Simulation summary

TiNiCo4 [F-43m] (on the lattice of TiIrCo4) was studied in r2SCAN (remark: doubtful), where its lowest zone-centre optic mode frequency (negative when imaginary) equals 27.18 cm-1.

Within LDA, PbSi3CGe3 [Pmm2] is found to have a lowest zone-centre optic mode frequency (negative when imaginary) of 84.87 cm-1.

Within SevenNet-0 (machine-learned potential), Pb3TeSeI2 [Cm] is found to have a lowest zone-centre optic mode frequency (negative when imaginary) of 28.46 cm-1.

Ti2Ni2Ga [Cmmm] was studied in SevenNet-l3i5 (machine-learned potential) (remark: doubtful: it relaxed to a cell whose proportions differ from the given one's by over 8%), where its lowest zone-centre optic mode frequency (negative when imaginary) equals 53.17 cm-1.

LiCuTe [F-43m] was studied in PBEsol, where its lowest zone-centre optic mode frequency (negative when imaginary) equals 115.5 cm-1 and its refractive index difference ne − no equals 0.000.

cubic antiperovskite Ca3GeO [Pm-3m] (at 2 GPa) was studied in r2SCAN (remark: doubtful), where its lowest zone-centre optic mode frequency (negative when imaginary) equals 97.47 cm-1.

Within r2SCAN, Cu2IrZn [P4/mmm] is found to have a lowest zone-centre optic mode frequency (negative when imaginary) of 138.0 cm-1.

Ti2CrN [R-3m] was studied in PET-OMat-S (machine-learned potential), where its lowest zone-centre optic mode frequency (negative when imaginary) equals 83.46 cm-1.